Calculated properties

Mg8S6TeSe (I-42m, no. 121) / r²SCAN50 / median photon energy hν for optical transitions: 9.976 eV
PbN3Br (P21/m, no. 11) / LAK / median photon energy hν for optical transitions: 5.647 eV